Calculated properties

Calculations on Cs$_{12}$Pb$_{11}$GaBr$_{24}$Cl$_{12}$ (P1) with DFT-r2SCAN (remark: the magnetic order is undecided) yield a net magnetic moment of 1.00 μB/formula unit.